First-principles data

* Cr<sub>7</sub>Au<sub>3</sub>O<sub>12</sub> (P6<sub>3</sub>/mcm, No. 193), transition: Néel: HSE06 fit to orders Curie-Weiss temperature from HSE06 energy mapping -263 K